Computed values

| crystal | space group | system | method | remark | specific surface energy [J m⁻²] |
|---|---|---|---|---|---|
| Zr2Te3 | R-3 | (11-20) surface | r²SCAN | - | 0.6 |
| TaCu5(101) surface | P4/mmm | 5.2 Å film | ADP (force field) | - | 1.8 |
| Bi3AsSe3 | P21/m | (010) surface, 10.5 Å film | optB86b-vdW | doubtful: it includes the strain energy of another functional's geometry | 0.6 |
| BiOS | Cmce | (101) surface | r²SCAN+rVV10 | - | 0.5 |
| Y6Ag5Au | Cmmm | (100) surface, ending in Y6Ag5Au over Y6Ag5Au | r²SCAN | - | 1.1 |
| Np2Se5(101) surface | P4_2/nmc | a half layer of Se termination above NpSe | r²SCAN | - | 0.6 |
| BiScS2(10-11) surface | R-3m | a half layer of Bi termination above S | r²SCAN | - | 0.5 |
| Ca3Ag2(101) surface | P4/mbm | 11.4 Å film | PBEsol | - | 0.8 |
| SrAu2In(10-10) surface | P6_3/mmc | 12.4 Å film | r²SCAN-L | doubtful: it includes the strain energy of another functional's geometry | 0.8 |
| NaUP3O11(100) surface | P2_1/c | 2 O termination above O | r²SCAN | - | 0.6 |
| rhombohedral antimony triiodide(10-11) surface | R-3 | I termination above I and Sb | r²SCAN+rVV10 | - | 0.2 |
| TbNi4Si | Cmmm | (010) surface, no spin | r²SCAN | - | 2.0 |
| BaAg2Al3(21-30) surface | P6/mmm | - | r²SCAN | - | 0.8 |
| NiGeTeO6(0001) surface | P312 | - | r²SCAN+U | - | 0.8 |
| Ta2MnFe3(20-23) surface | P6_3/mmc | - | r²SCAN | - | 3.0 |
| Mn2FeGe(331) surface | F-43m | - | r²SCAN | - | 1.7 |
| YTaN2(100) surface | Pnma | YTa termination above N | r²SCAN | - | 2.6 |
| Na8BeAl4Si7O24Cl2 | P-4 | (110) surface | r²SCAN | perhaps lowered by a distortion | 1.3 |
| tetragonal spinel copper chromite(110) surface | - | a half layer of Cu termination above 2 O | r²SCAN | - | 1.5 |
| Co5Al4Ge | P4/mmm | (101) surface, ending in CoAl over CoAl and CoGe | r²SCAN | - | 2.5 |
| Zr5Zn | P4/mmm | (110) surface, 8.9 Å film | r²SCAN+rVV10+SOC | doubtful: it includes the strain energy of another functional's geometry | 1.8 |
| SrMg2Ag(001) surface | Cmcm | 12.6 Å film | HSE06 | doubtful: it includes the strain energy of another functional's geometry | 0.8 |
| Na2MgHf(PO4)2(SO4) | Cc | (010) surface | r²SCAN | - | 0.8 |
| In3GaN4(10-1) surface | Cm | - | r²SCAN+rVV10 | - | 1.7 |